First-principles data

In5PAs4 (Imm2) by PET-MAD-S 1.6 (machine-learned potential) => wavenumber of the lowest-lying optical phonon at the Brillouin zone centre (negative if imaginary) 44.06 cm-1, directionally averaged lattice thermal conductivity κ<sub>L</sub> at room temperature 21.50 W m⁻¹ K⁻¹, mean phonon thermal conductivity κ<sub>ph</sub> at room temperature, excluding phonon-isotope scattering 21.53 W m⁻¹ K⁻¹ [expt.: InAs0.8P0.2 (alloy, F-43m): thermal conductivity = 0.15 W/(cm K) (polycrystal, 300 K, melt-grown)]
Mg<sub>3</sub>Zn<sub>4</sub>O<sub>7</sub> (R3m, rhombohedral), +2% biaxial strain parallel to (0001) by r2SCAN meta-GGA => wavenumber of the lowest-lying optical phonon at the Brillouin zone centre (negative if imaginary) 50.22 cm-1, mean clamped-ion dielectric constant 3.659, directionally averaged long-wavelength refractive index 1.913
TiIrGe (P-62m) by DFT (PBEsol) => wavenumber of the lowest-lying optical phonon at the Brillouin zone centre (negative if imaginary) -68.58 cm-1
MgTi<sub>2</sub>Mo (P4/mmm, tetragonal) by DFT (PBEsol) => wavenumber of the lowest-lying optical phonon at the Brillouin zone centre (negative if imaginary) 129.5 cm-1
SrCuSi (P6<sub>3</sub>/mmc, hexagonal) by r2SCAN meta-GGA => wavenumber of the lowest-lying optical phonon at the Brillouin zone centre (negative if imaginary) 83.97 cm-1
NbWGeC3 (P3m1) by PET-MAD-S 1.6 (machine-learned potential) => wavenumber of the lowest-lying optical phonon at the Brillouin zone centre (negative if imaginary) 90.40 cm-1
Pb<sub>2</sub>Cd<sub>2</sub>S<sub>3</sub>Te (Pm, monoclinic), +1.5% uniaxial strain parallel to [010] by DFT (PBEsol) => wavenumber of the lowest-lying optical phonon at the Brillouin zone centre (negative if imaginary) 21.93 cm-1, mean clamped-ion dielectric constant 9.299, directionally averaged long-wavelength refractive index 3.049
RbReO<sub>4</sub> (I4<sub>1</sub>/a, tetragonal) by r2SCAN meta-GGA => wavenumber of the lowest-lying optical phonon at the Brillouin zone centre (negative if imaginary) 44.98 cm-1, mean clamped-ion dielectric constant 2.567, directionally averaged long-wavelength refractive index 1.602, optical birefringence (extraordinary minus ordinary) 0.025